Calculations on SrSb₂B₄O₁₂ (C2/c, no. 15) with r2SCAN yield a conventional cell volume of 878.6 Å³ and a number of atoms in the cell of 76.

With GAM, we obtain for the radium oxide RaO (P6₃/mmc, no. 194) a conventional cell volume (Z = 2) of 96.37 Å³.

Calculations on Ga₂SiS (I4̄2d, no. 122) with PET-OMat-S (machine-learned potential) yield a conventional cell volume (16 atoms) of 356.6 Å³ and a volume per atom of 22.29 Å³.

With PBEsol, we obtain for Co2AlGa3 (Pn-3m) a conventional cell volume of 174.5 Å³ and a number of atoms in the cell of 12.

With PBE, we obtain for intermetallic IrCuAl₂ (P4/mmm, no. 123) a conventional cell volume (4 atoms) of 54.21 Å³ and a volume per atom of 13.55 Å³.

Calculations on RbAuPb2 (Cmcm) with r2SCAN yield a conventional cell volume (16 atoms) of 520.6 Å³.

Calculations on ZrTiGe2O8 (Immm) with LDA yield a conventional cell volume (24 atoms) of 246.7 Å³.

Calculations on HfZr2TiO8 (I-42m) with SevenNet-l3i5 (machine-learned potential) yield a conventional cell volume of 271.6 Å³ and a number of atoms in the cell of 24.